DFT results

Q: What does HSE06 give for BiClO3Se (Pnma)?
A: The calculated band gap is 5.0 eV.

Task: estimate the r2SCAN result for MgScZn3 (Cmcm) (remark: metallic, and in good metals electrons carry most of the heat).
Answer: bulk over shear modulus 1.63, longitudinal sound speed 5.10 km/s, transverse sound speed 2.96 km/s, mean sound speed 3.28 km/s, Debye temperature 378 K and minimum lattice thermal conductivity 0.91 W/(m K)

Task: estimate the HSE06 result for Mg5MnSb4 (P3m1).
Answer: calculated band gap 0.8 eV

Task: estimate the r2SCAN+rVV10 result for Br2CdI (P-1).
Answer: energy above hull 60 meV/atom, cohesive energy 2.16 eV/atom, density 4.80 g/cm³ and formation energy with spin-orbit coupling -0.723 eV/atom